Simulation summary

LiAgTe in Cmme / r2SCAN / mean electron effective mass 0.71 m_e